Simulation summary

Compound & Space group & Method & Result \\
\hline
Ge2RuY2 & C2/m, #12 & r2SCAN meta-GGA & formation energy relative to the convex hull 1 meV per atom; energy of cohesion 5.34 eV atom⁻¹; electronic DOS g(EF) 0.50 per eV per atom; bare Sommerfeld coefficient 5.85 mJ/(mol K²); density 6.83 g cm⁻³ \\
Au6Cu5Rh & Immm, #71 & r2SCAN meta-GGA & formation energy relative to the convex hull 37 meV per atom; energy of cohesion 3.80 eV atom⁻¹; electronic DOS g(EF) 0.39 per eV per atom; bare Sommerfeld coefficient 11.0 mJ/(mol K²); density 15.05 g cm⁻³; ΔEf with SOC -0.026 eV atom⁻¹ \\
Al3Hf2Mo & R-3m, #166 & r2SCAN meta-GGA & formation energy relative to the convex hull 0.0 meV per atom; energy of cohesion 5.31 eV atom⁻¹; electronic DOS g(EF) 0.61 per eV per atom; bare Sommerfeld coefficient 8.64 mJ/(mol K²); density 8.47 g cm⁻³; ΔEf with SOC -0.456 eV atom⁻¹ \\
Rh4Sn4Y3 & Immm, #71 & r2SCAN meta-GGA & formation energy relative to the convex hull 147 meV per atom; energy of cohesion 5.03 eV atom⁻¹; electronic DOS g(EF) 0.52 per eV per atom; bare Sommerfeld coefficient 13.4 mJ/(mol K²); density 8.10 g cm⁻³; ΔEf with SOC -0.740 eV atom⁻¹ \\
CoInLa & Pnma, #62 & r2SCAN meta-GGA & formation energy relative to the convex hull 207 meV per atom; energy of cohesion 3.92 eV atom⁻¹; electronic DOS g(EF) 0.40 per eV per atom; bare Sommerfeld coefficient 2.79 mJ/(mol K²); density 7.49 g cm⁻³ \\
Bi3Ca5O12 & P-62m, #189 & r2SCAN meta-GGA & formation energy relative to the convex hull 7 meV per atom; energy of cohesion 4.76 eV atom⁻¹; electronic DOS g(EF) 0.14 per eV per atom; bare Sommerfeld coefficient 6.4 mJ/(mol K²); density 6.12 g cm⁻³; ΔEf with SOC -2.121 eV atom⁻¹ \\
TeSe & Cmcm & r2SCAN+rVV10 & formation energy relative to the convex hull 125 meV per atom; energy of cohesion 2.49 eV atom⁻¹; electronic DOS g(EF) 0.52 per eV per atom; bare Sommerfeld coefficient 2.46 mJ/(mol K²); density 6.40 g cm⁻³; ΔEf with SOC 0.108 eV atom⁻¹ \\
CeHo2N4Sm & P2/m, #10 & r2SCAN meta-GGA & formation energy relative to the convex hull 20 meV per atom; electronic DOS g(EF) 0.40 per eV per atom; bare Sommerfeld coefficient 7.52 mJ/(mol K²); density 9.22 g cm⁻³; total magnetisation with the Sm and Ho 4f moments omitted 0.00 μB per formula unit \\
Mg2Sc13 & P-1, #2 & r2SCAN meta-GGA & formation energy relative to the convex hull 66 meV per atom; energy of cohesion 3.66 eV atom⁻¹; electronic DOS g(EF) 1.10 per eV per atom; bare Sommerfeld coefficient 39.0 mJ/(mol K²); density 2.84 g cm⁻³ \\
Ga5HfPt & P4/mmm, #123 & r2SCAN meta-GGA & formation energy relative to the convex hull 79 meV per atom; energy of cohesion 4.17 eV atom⁻¹; electronic DOS g(EF) 0.36 per eV per atom; bare Sommerfeld coefficient 5.88 mJ/(mol K²); density 9.97 g cm⁻³; ΔEf with SOC -0.418 eV atom⁻¹ \\
Bi2Pt2Sr & P21/m, #11 & r2SCAN+rVV10 & formation energy relative to the convex hull 25 meV per atom; energy of cohesion 4.47 eV atom⁻¹; electronic DOS g(EF) 0.40 per eV per atom; bare Sommerfeld coefficient 4.75 mJ/(mol K²); density 11.81 g cm⁻³; ΔEf with SOC -0.531 eV atom⁻¹ \\
Pd4SnTi & C2/m, #12 & r2SCAN meta-GGA & formation energy relative to the convex hull 41 meV per atom; energy of cohesion 4.63 eV atom⁻¹; electronic DOS g(EF) 0.52 per eV per atom; bare Sommerfeld coefficient 7.32 mJ/(mol K²); density 10.42 g cm⁻³; ΔEf with SOC -0.569 eV atom⁻¹ \\
GaLa5Mg4 & P4/mmm, #123 & r2SCAN meta-GGA & formation energy relative to the convex hull 23 meV per atom; energy of cohesion 3.16 eV atom⁻¹; electronic DOS g(EF) 0.81 per eV per atom; bare Sommerfeld coefficient 19.1 mJ/(mol K²); density 4.67 g cm⁻³ \\
BaSr3Ir & Cmcm & r2SCAN+rVV10 & formation energy relative to the convex hull 26 meV per atom; energy of cohesion 3.27 eV atom⁻¹; electronic DOS g(EF) 0.62 per eV per atom; bare Sommerfeld coefficient 7.35 mJ/(mol K²); density 4.31 g cm⁻³; ΔEf with SOC -0.109 eV atom⁻¹ \\
BaMn2O7Tb2 & C2/m, #12 & r2SCAN+U & formation energy relative to the convex hull 14 meV per atom; electronic DOS g(EF) 0.09 per eV per atom; bare Sommerfeld coefficient 2.4 mJ/(mol K²); density 7.38 g cm⁻³; M_tot (excl. 4f) 8 μB per formula unit \\
Co3Cr2Ir3 & P-6m2, #187 & r2SCAN meta-GGA & formation energy relative to the convex hull 73 meV per atom; energy of cohesion 5.40 eV atom⁻¹; electronic DOS g(EF) 0.67 per eV per atom; bare Sommerfeld coefficient 12.72 mJ/(mol K²); density 13.9 g cm⁻³; ΔEf with SOC -0.087 eV atom⁻¹ \\